compound	symmetry	case	functional	remark	energy of substitution [eV]
Zn5Sr2Ge3	Cmm2, No. 35	aluminum substituting for zinc (AlZn) (next to 1 Ge and 4 Zn), sublattice concentration 1/15	PET-MAD-S 1.6 (machine-learned potential)	-	0.09
In3BiSe6	P2_1/m, No. 11	hafnium substituting for bismuth (HfBi), sublattice concentration 1/4	MACE-MPA-0+D3(BJ) (machine-learned potential)	-	-2.47
Nb4Ba5O15	P-3m1, No. 164	indium substituting for niobium (InNb) (3-fold site), sublattice concentration 1/4	LDA	doubtful: it includes the strain energy of another functional's geometry	9.29
Al6Mn	Cmcm, No. 63	platinum substituting for manganese (PtMn), sublattice concentration 1/6	HSE06	-	-3.22
niobium(IV) selenide (NbSe2)	P6_3/mmc, No. 194	germanium substituting for selenium (GeSe) (site 2 of 2), sublattice concentration 1/32	r²SCAN+D3(BJ)	doubtful	2.79
chalcopyrite copper aluminium disulphide	-	selenium substituting for aluminum (SeAl), sublattice concentration 1/8	PET-OMat-S (machine-learned potential)	-	4.33
SnCuCa	P4/nmm, No. 129	cobalt substituting for copper (CoCu), sublattice concentration 1/8	PBEsol	-	0.50
RuZrI6	P31m, No. 157	scandium substituting for zirconium (ScZr), sublattice concentration 1/6	rVV10	-	-0.32
BaTiO3	C2221	Cs substituting for Ba (site 1 of 2), 1 in 6	r²SCAN+rVV10	-	5.56
AlPt3	P4/mbm, No. 127	tungsten substituting for platinum (WPt) (site 3 of 3), sublattice concentration 1/24	AM05	doubtful: it includes the strain energy of another functional's geometry	1.06
GaTi3Zr3Sb2	P-62m, No. 189	lead substituting for antimony (PbSb), sublattice concentration 1/6	PET-OMAD-S (machine-learned potential)	-	1.40
Sn7Ru3	Im-3m, No. 229	palladium substituting for ruthenium (PdRu), sublattice concentration 1/12	r²SCAN	-	-0.75
GeSi3	Pm	P substituting for Ge (next to 4 Si), 1 in 8	PBEsol	-	0.07
pentatitanium trisilicide (Ti5Si3)	P6_3/mcm, No. 193	lithium substituting for titanium (LiTi) (15-fold site), sublattice concentration 1/20	r²SCAN	-	1.70
Pd3MgCa2As4	P-4m2, No. 115	platinum substituting for palladium (PtPd) (4-fold site), sublattice concentration 1/12	HSE06	-	0.09
L12 Ni3Sn	Pm-3m	Ag substituting for Ni, 1 in 24	LDA	doubtful: it includes the strain energy of another functional's geometry	0.68